Task: estimate the r²SCAN result for RbLiCoH5 (Pmmm).
Answer: unit cell volume (8 atoms) 103.4 Å³